## orthorhombic copper manganese zirconium sulfide CuMnZrS4 (Imma, #74)
r2SCAN meta-GGA results
convex hull distance ΔE_hull: 11 meV per atom
cohesive energy of the solid: 4.69 eV/atom
DOS(E_F): 0.27 per eV per atom
bare electronic specific heat coefficient γ: 4.48 mJ/(mol K²)
theoretical density: 4.17 g/cm³

## orthorhombic PtSiS (Pca21, #29)
r2SCAN meta-GGA results
S_vib(50 K): 4.2 J/(mol K)
S_vib(100 K): 17.1 J/(mol K)
S_vib(200 K): 45.9 J/(mol K)
S_vib(298 K): 69.3 J/(mol K)
S_vib(600 K): 117.3 J/(mol K)
S_vib(1000 K): 154.5 J/(mol K)

## tetragonal sodium indium telluride NaInTe2 (I4/mcm, #140)
r²SCAN+rVV10, harmonic results
upper-to-lower edge frequency ratio of the lowest phonon band gap (r2SCAN, 1 if no gap): 1
r2SCAN ZPE: 17.8 meV per atom
vibrational entropy S_vib at 298 K (r2SCAN): 192.0 J/(mol K)

## orthorhombic Pd3NiZn2 intermetallic (Cmmm, #65)
PBEsol+DMFT results
electronic specific-heat coefficient γ: 27.090 mJ/(mol K²)

## rhombohedral Ni2TeS3 (R-3m, #166)
r²SCAN+rVV10, quasi-harmonic to first order, at constant pressure, with the electrons' part, if any results
r2SCAN isobaric heat capacity at room temperature: 136.2 J/(mol K)

## hexagonal Y3Rh2IrSn3 intermetallic (P-62m, #189)
r2SCAN meta-GGA results
convex hull distance ΔE_hull: 14 meV per atom
cohesive energy of the solid: 5.39 eV/atom
DOS(E_F): 0.95 per eV per atom
bare electronic specific heat coefficient γ: 20.16 mJ/(mol K²)
theoretical density: 8.93 g/cm³
DFT+SOC formation energy: -0.924 eV/atom

## Ta7Mo5 (Cmmm)
r2SCAN meta-GGA results
convex hull distance ΔE_hull: 59 meV per atom
cohesive energy of the solid: 7.11 eV/atom
DOS(E_F): 0.77 per eV per atom
bare electronic specific heat coefficient γ: 21.7 mJ/(mol K²)
theoretical density: 14.29 g/cm³
DFT+SOC formation energy: -0.126 eV/atom

## GeVO4 (I41md)
r²SCAN+U results
S_vib(50 K): 1.8 J/(mol K)
S_vib(100 K): 12.6 J/(mol K)
S_vib(200 K): 48.6 J/(mol K)
S_vib(298 K): 85.2 J/(mol K)
S_vib(600 K): 170.4 J/(mol K)
S_vib(1000 K): 242.4 J/(mol K)